Calculated properties

Q: What does PBEsol+DMFT give for InNiPtHf [F-43m, No. 216]?
A: The electronic heat capacity coefficient is 7.452 mJ/(mol K²).

Task: estimate the PBEsol+DMFT result for ordered Rh5Zn0.5Cd0.5 [I4/mmm, No. 139].
Answer: electronic heat capacity coefficient 23.730 mJ/(mol K²)

Task: estimate the PBEsol+DMFT result for MoTa2 [Fmmm, No. 69].
Answer: electronic heat capacity coefficient 6.411 mJ/(mol K²)

Task: estimate the PBEsol+DMFT result for SnCo2Ti [I4/mmm, No. 139].
Answer: electronic heat capacity coefficient 25.764 mJ/(mol K²)

Task: estimate the PBEsol+DMFT result for Zn3Co5 [Cmmm, No. 65].
Answer: electronic heat capacity coefficient 133.60 mJ/(mol K²)

Q: What does PBEsol+DMFT give for the Co3V(0001) surface [P63/mmc, No. 194] (thickness t = 6.0 Å)?
A: The electronic heat capacity coefficient is 31.792 mJ/(mol K²).

Task: estimate the PBEsol+DMFT result for Co2BaSi [P63/mmc, No. 194] (ε_biax = -1.2% in the (0001) plane).
Answer: electronic heat capacity coefficient 16.680 mJ/(mol K²)

Task: estimate the PBEsol+DMFT result for Mo2AuC [P63/mmc] (on the lattice of Nb2AuC).
Answer: electronic heat capacity coefficient 7.496 mJ/(mol K²)